Within r²SCAN, Bi3Ti2Zr3 [P6_3/mcm, hexagonal] is found to have a states at the Fermi level per eV per atom of its element (Zr 4d) of 1.35, a states at the Fermi level per eV per atom of its element (Ti 3d) of 1.11, a states at the Fermi level per eV per atom of its element (Bi 6s) of 0.013 and a states at the Fermi level per eV per atom of its element (Bi 6p) of 0.073. The O self-interstitial (O_i) in amorphous Nb28.57O71.43 was studied in HSE06 (remark: this method missed its lab check; a learned potential made the glass), where its standard deviation over sites of the vertical level above valence band (charge +1 to 0) equals 0.49 eV, its standard deviation over sites of the vertical level above valence band (charge 0 to +1) equals 0.08 eV and its standard deviation over sites of the vertical level above valence band (charge -1 to -2) equals 0.31 eV. Within r²SCAN+rVV10, C12H8Cl2N2 [P21/c] is found to have a nearest neighbours (C–H) of 1.08 Å, a nearest neighbours (N–N) of 1.26 Å, a nearest neighbours (C–C) of 1.38 Å and a nearest neighbours (C–Cl) of 1.74 Å. C6H16N2O7P2Zn [P-1] was studied in r²SCAN+rVV10, where its electrons per atom (filled shells, N 2p) equals 3.3, its band centre from the valence band top (filled shells, N 2p) equals -6.84 eV, its electrons per atom (filled shells, H 1s) equals 0.6, its band centre from the valence band top (filled shells, H 1s) equals -5.57 eV, its electrons per atom (filled shells, Zn 3d) equals 9.9 and its band centre from the valence band top (filled shells, Zn 3d) equals -3.90 eV. Within AM05, CaGaSn [P6_3/mmc, hexagonal] (remark: doubtful: it includes the strain energy of another functional's geometry) is found to have a formation energy of -0.54 eV per atom. Within HSE06, AsMnO6Rh [P-31c, trigonal] is found to have a theoretical gap of one spin of 4.09 eV. Within r²SCAN, AgGa2O6V [C2/c, monoclinic] is found to have a field gradient Vzz (V) of 1.25 ×10²¹ V/m², a field gradient's asymmetry (V) of 0.09, a quadrupole coupling size (V) of 1.58 MHz and a highest NQR line (V) of 0.338 MHz. Within r²SCAN+U, O30Ti19 [P1, triclinic] is found to have an electron density of states mass of 12 m_e, an effective density of conduction states at 300 K of 1.1e+21 per cm³, a distance to the next conduction band of its spin of 0.00 eV, a hole mass of 18 m_e, a hole density of states mass of 7.3 m_e and an effective density of valence states at 300 K of 5e+20 per cm³. Within r²SCAN with HSE06 band edges, Sn replacing In (SnIn) in In2S3 [R-3c, rhombohedral] (at the allowed chemical potentials that minimize its formation energy) is found to have a formation energy with Fermi level in mid gap of -0.57 eV. Within HSE06, AsCuIrO6 [P-31c, trigonal] is found to have a sizes of the largest moments within atomic spheres (Cu) of 0.84 μB, a sizes of the largest moments within atomic spheres (Ir) of 0.83 μB and a sizes of the largest moments within atomic spheres (O) of 0.19 μB. Within r²SCAN, O3TiTl2 [Pnma, orthorhombic] is found to have a rms displacement at 298 K (O, a) of 0.128 Å, a rms displacement at 298 K (O, b) of 0.121 Å and a rms displacement at 298 K (O, c) of 0.152 Å. GeMg2Se4 [Fd-3m, cubic] (at 4.5 gigapascals) was studied in PET-MAD-S 1.6 (machine-learned potential), where its lowest optical phonon at the zone centre (negative if imaginary) equals 61.16 cm⁻¹. Within r²SCAN, PdPt6U [P4/mmm, tetragonal] is found to have a states at the Fermi level per eV per atom of its element (U 6d) of 0.16, a states at the Fermi level per eV per atom of its element (U 5f) of 1.10, a states at the Fermi level per eV per atom of its element (Pd 4d) of 0.58 and a states at the Fermi level per eV per atom of its element (Pt 5d) of 0.58. The (100) facet of NTiV [P2_1/c, monoclinic] (10.0 Å slab) was studied in PBEsol, where its surface energy equals 3.12 J/m². Ga on the Sr site (GaSr) in Ga2O6Sr3 [I4/mmm, tetragonal] (Wyckoff position 2a (0, 0, 0)) was studied in DD-RSH-CAM, where its transition level above valence band (+1/0) equals 4.31 eV, its transition level below conduction band (+1/0) equals 0.02 eV, its transition level above valence band (0/-1) equals 4.31 eV and its transition level below conduction band (0/-1) equals 0.02 eV. Within TASK, Ga3Se2S [P3m1] (+1.5% biaxial strain in the (0001) plane, other dimensions held) is found to have a hole mass (harmonic mean over directions) of 0.606 m_e. MgNb2O15Pb5Ti2 [Cm, monoclinic] was studied in r²SCAN, where its mean Bader basin volume (Pb) equals 19.8 Å³, its mean Bader basin volume (Mg) equals 4.7 Å³, its mean Bader basin volume (Ti) equals 7.1 Å³, its mean Bader basin volume (Nb) equals 9.0 Å³ and its mean Bader basin volume (O) equals 12.9 Å³. Within r²SCAN+rVV10, amorphous Sc0.37Hf0.35Zr0.28O1.507N0.205 (remark: a learned potential made the glass) is found to have a Cahill-Pohl minimum thermal conductivity at 300 K of 1.1 W/(m K), a Cahill-Pohl minimum thermal conductivity at high temperature of 1.2 W/(m K), a longitudinal speed of sound of 5.78 km/s and a transverse speed of sound of 3.00 km/s. Within r²SCAN, AlMoW2 [Ama2, orthorhombic] is found to have a theoretical band gap of 0.00 eV. CsMg2O10P3 [Pbcn, orthorhombic] was studied in r²SCAN, where its elastic constant (C44) equals 33.7 GPa, its elastic constant (C55) equals 21.5 GPa and its elastic constant (C66) equals 27.1 GPa. Within r²SCAN, Ca3Rh8Y [R3m, rhombohedral] is found to have a field gradient Vzz (Y) of 0.00 ×10²¹ V/m². InGaNAs [R3m] (-3% biaxial strain in the (0001) plane) was studied in HSE06, where its theoretical band gap equals 0.00 eV. Within PBEsol, ordered AlAs0.4P0.6 [R3m, rhombohedral] (+0.75% isotropic strain within the (0001) plane) is found to have a lowest optical phonon at the zone centre (negative if imaginary) of 58.70 cm⁻¹, a mean electronic relative permittivity of 8.792, a long-wavelength refractive index (mean over directions) of 2.965 and a birefringence (extraordinary less ordinary index) of -0.015. Within r²SCAN+rVV10, YCl3 [C2/m] is found to have an electrons per atom (filled shells, Y 4d) of 1.6, an electrons per atom (filled shells, Cl 3p) of 5.4 and a band centre from the valence band top (filled shells, Cl 3p) of -1.18 eV.